{"compound": "A15 Nb3In", "method": "PET-MAD-S 1.6 (machine-learned potential)", "conventional cell volume (Z = 2) [Å³]": 150.5}
{"compound": "Sb3GaN2As2", "space_group": "Cmm2", "method": "PET-OMat-S (machine-learned potential)", "unit-cell volume (16 atoms) [Å³]": 355.2}
{"compound": "LiEuInS3", "space_group": "Cmcm", "method": "r²SCAN+rVV10", "unit cell volume [Å³]": 483.1, "number of atoms in the cell": 24}
{"compound": "MoAgSbS", "space_group": "P63mc", "method": "r²SCAN+rVV10", "unit cell volume [Å³]": 164.2, "number of atoms in the cell": 8}
{"compound": "ordered Si0.25Ge0.75", "space_group": "P-4m2", "method": "GFN1-xTB (tight binding)", "unit cell volume [Å³]": 94.89, "number of atoms in the cell": 4}
{"compound": "ZnSiSb2", "space_group": "R3m", "method": "PET-OMat-S (machine-learned potential)", "unit cell volume (hexagonal axes, Z = 3) [Å³]": 344.4}
{"compound": "Zn2InN", "space_group": "P3", "method": "DFT (r2SCAN)", "cell volume V (80 atoms) [Å³]": 1218, "volume per atom [Å³]": 15.22}
{"compound": "Ra2GeO4", "space_group": "C2/m", "method": "DFT (r2SCAN)", "unit cell volume [Å³]": 515.2, "number of atoms in the cell": 28}
{"compound": "Zr3PtS3Se5", "space_group": "P3m1", "method": "vdW-DF2", "conventional cell volume [Å³]": 313.8, "number of formula units Z": 1}
{"compound": "ordered GaSn0.5Si0.5S3", "space_group": "P1", "method": "r²SCAN+rVV10", "unit cell volume [Å³]": 229.9, "number of atoms in the cell": 10}
{"compound": "Yb3Os2O10", "space_group": "C2/m", "method": "DFT (r2SCAN)", "cell volume [Å³]": 349.2, "number of formula units Z": 2, "volume per atom [Å³]": 11.64}
{"compound": "chantalite (CaAl2SiO4(OH)4)", "method": "DFT (r2SCAN)", "cell volume (Z = 4) [Å³]": 566.4}
{"compound": "PtCo3Al4", "space_group": "P4/mmm", "method": "SevenNet-l3i5 (machine-learned potential)", "unit-cell volume [Å³]": 98.67, "number of formula units Z": 1}
{"compound": "ordered AlSb0.25As0.75", "space_group": "Amm2", "method": "DFT (r2SCAN)", "volume of the unit cell [Å³]": 391.3, "number of atoms in the cell": 16, "volume per atom [Å³]": 24.46}
{"compound": "Sn3Si7", "space_group": "I-4m2", "method": "MS1", "unit cell volume (20 atoms) [Å³]": 479.9}
{"compound": "Zn2Fe3RhO8", "space_group": "Cm", "method": "r²SCAN+U", "volume of the unit cell (Z = 2) [Å³]": 301.0}
{"compound": "CoCu", "space_group": "C2", "method": "EAM (force field)", "volume of the conventional unit cell (16 atoms) [Å³]": 183.0}
{"compound": "NdCuSi", "space_group": "P63/mmc", "method": "DFT (r2SCAN)", "cell volume V (Z = 2) [Å³]": 121.8}
{"compound": "Y2PtAg", "space_group": "P4/mmm", "method": "DFT (PBEsol)", "cell volume V [Å³]": 86.96, "number of formula units Z": 1}
{"compound": "Sc2Ru", "space_group": "I4/mcm", "method": "DFT (PBE)", "unit-cell volume [Å³]": 239.9, "number of formula units Z": 4}
{"compound": "perovskite sodium iron trifluoride", "method": "SevenNet-l3i5 (machine-learned potential)", "unit-cell volume (Z = 4) [Å³]": 254.2}
{"compound": "PdFe2", "space_group": "C2/c", "method": "EAM (force field)", "conventional cell volume [Å³]": 153.8, "number of formula units Z": 4}
{"compound": "TiZn2Ga", "space_group": "P4/mmm", "method": "PET-OMat-S (machine-learned potential)", "unit cell volume [Å³]": 60.49, "number of atoms in the cell": 4, "volume per atom [Å³]": 15.12}
{"compound": "B1 gallium nitride", "method": "DFT (PBEsol)", "unit cell volume [Å³]": 75.25, "number of formula units Z": 4, "volume per atom [Å³]": 9.406}